PET-OMAD-S (machine-learned potential) run on L10 NbIr finished: lowest ω_opt(Γ) (< 0 if imaginary) = 148.9 cm⁻¹
r2SCAN run on LaAg2Al2 [I4/mmm], +2% uniaxial strain along [110] finished: lowest ω_opt(Γ) (< 0 if imaginary) = 54.57 cm⁻¹